Crystal & Symmetry & Theory & Result \\
\hline
Y$_3$SbTe$_2$ & P$\bar{3}$m1 & r2SCAN+rVV10 & volume of the conventional unit cell (Z = 2) 351.2 Å³ \\
Ti$_2$ZnN$_2$ & P4mm & RPBE & cell volume V (Z = 1) 78.46 Å³; volume per atom 15.69 Å³ \\
Pt$_2$SbTe$_3$ & R$\bar{3}$ & r²SCAN & unit cell volume (hexagonal axes) 868.0 Å³; number of atoms in the cell 36; volume per atom 24.11 Å³ \\
Ag3Cu3Pa4Ta2N12 & P-62m & HSE & unit cell volume (24 atoms) 365.3 Å³ \\
TbHg$_2$ & P6/mmm & r2SCAN+D4 & unit cell volume (Z = 1) 70.50 Å³ \\
Mg3ZnO4 & Pm-3m & rigid-ion Morse (force field) & unit cell volume (8 atoms) 75.28 Å³ \\
Pt2GeSi & Pmc21 & GGA-PBEsol & conventional cell volume 124.7 Å³; number of formula units Z 2; volume per atom 15.58 Å³ \\
BaSc$_4$O$_7$ & Pmmn & r²SCAN & unit cell volume (24 atoms) 367.1 Å³ \\
Hg$_2$SeTe & R3m & r²SCAN & unit cell volume (hexagonal axes) 779.3 Å³; number of formula units Z 6 \\
MgLuIn3Al3 & P-4m2 & GGA-PBEsol & cell volume V 164.0 Å³; number of formula units Z 1 \\
TlAg$_5$Se$_3$ & P4/mbm & r2SCAN+rVV10 & volume of the unit cell (Z = 2) 385.9 Å³ \\
Nb4FeNi & P4/mcc & r²SCAN & cell volume 188.8 Å³; number of formula units Z 2 \\
Sr2Mg5Ga3 & Amm2 & BEEF-vdW & conventional cell volume (20 atoms) 522.2 Å³ \\
CoNi$_2$ & P$\bar{3}$m1 & PET-OMat-S (machine-learned potential) & volume of the conventional unit cell (Z = 1) 32.33 Å³ \\
HgBe$_2$Te$_3$ & Cmc2$_1$ & r2SCAN+rVV10 & cell volume (Z = 4) 618.0 Å³ \\
NH3OF4 & R3 & rev-vdW-DF2 & conventional cell volume (hexagonal axes) 369.9 Å³; number of atoms in the cell 27; volume per atom 13.70 Å³ \\